Simulation summary

formula & symmetry & theory & result \\
\hline
tetragonal La$_5$Ir$_2$Cu & I4/mcm, tetragonal & r²SCAN & energy above hull (E$_{hull}$) 63 meV atom⁻¹; atomization energy per atom 5.22 eV atom⁻¹; DOS at the Fermi level 1.13 per eV per atom; bare Sommerfeld coefficient 21.28 mJ/(mol K²); mass per unit volume 8.52 g/cc; formation energy per atom including spin-orbit coupling -0.490 eV atom⁻¹ \\
monoclinic Hf$_2$Fe$_7$ & C2/m, monoclinic & r²SCAN & energy above hull (E$_{hull}$) 32 meV atom⁻¹; atomization energy per atom 5.18 eV atom⁻¹; DOS at the Fermi level 0.54 per eV per atom; bare Sommerfeld coefficient 11.43 mJ/(mol K²); mass per unit volume 10.07 g/cc; formation energy per atom including spin-orbit coupling -0.146 eV atom⁻¹ \\
BaAu4Ge2 & C2/m & r²SCAN & energy above hull (E$_{hull}$) 63 meV atom⁻¹; atomization energy per atom 3.72 eV atom⁻¹; DOS at the Fermi level 0.22 per eV per atom; bare Sommerfeld coefficient 3.64 mJ/(mol K²); mass per unit volume 11.22 g/cc; formation energy per atom including spin-orbit coupling -0.355 eV atom⁻¹ \\
BaCu2O2 & I41/amd & harmonic phonons in HSE06 (as a correction to r2SCAN's) & S$_{vib}$ (298 K, HSE06) 159.0 J/(mol K); heat capacity at 298 K in the harmonic approximation (HSE06) 107.0 J/(mol K); upper-to-lower edge frequency ratio of the lowest phonon band gap (HSE06, 1 if no gap) 1.61; HSE06 hybrid-functional frequency of the top Gamma-point mode excluding the LO shift 607 cm^-1; HSE06 imaginary soft-mode frequency (most negative value, 0 if none) 0 cm^-1; wavenumber of the lowest-lying q = 0 optical phonon at the HSE06 level (negative for an unstable mode) 59 cm^-1 \\